At the vdW-DF3-opt1 level, CaInF₆ (#225) (remark: doubtful: it includes the strain energy of another functional's geometry) shows an energy of formation of -2.67 eV per atom.

According to r2SCAN+rVV10, BaLaSb₂S₆ (#14) has a distance to the next valence band of 0.00 eV.

At the r2SCAN+rVV10 level, Sc₅Se₄ (#87) shows an elongation of the equilibrium shape of 1.45, a flatness of the equilibrium shape of 1, a share of the equilibrium shape on its main form of face of 57 %, a mean surface energy of the equilibrium shape of 0.76 J/m², a formation energy of a 5 nm particle of -1.371 eV per atom and a sphericity of the equilibrium shape of 0.88.

According to r2SCAN, Y2Au2Al3 (C2/m) has a unscreened plasma energy of free electrons of 3.58 eV, a least unscreened plasma energy over polarisations of 2.91 eV, a lowest plasmon of 13.93 eV, a plasmonic quality −ε1/ε2 at 633 nm of 0.32, a sunlight absorbed by an opaque piece of 40 % and a daylight through a 10 nm film of 27 %.